Simulation summary

compound & symmetry & method & result \\
\hline
AgRb$_{2}$F$_{6}$ & I4/mmm, no. 139 & r2SCAN meta-GGA & energy above hull (E$_{hull}$) 8 meV/atom; cohesive energy (E$_{coh}$) 3.08 eV per atom; crystal density 4.12 g/cm^3 \\
ScY$_{3}$O$_{6}$ & Ia$\bar{3}$, no. 206 & r2SCAN meta-GGA & energy above hull (E$_{hull}$) 29 meV/atom; cohesive energy (E$_{coh}$) 7.19 eV per atom; crystal density 4.79 g/cm^3 \\
FeTlCs$_{2}$F$_{6}$ & Fm$\bar{3}$m, no. 225 & r2SCAN+U & energy above hull (E$_{hull}$) 0.0 meV/atom; crystal density 5.41 g/cm^3; ΔE$_{f}$ with SOC -2.708 eV per atom \\
Zn$_{3}$LaAs$_{3}$ & Ama2, no. 40 & r2SCAN meta-GGA & energy above hull (E$_{hull}$) 9 meV/atom; cohesive energy (E$_{coh}$) 3.14 eV per atom; crystal density 5.94 g/cm^3 \\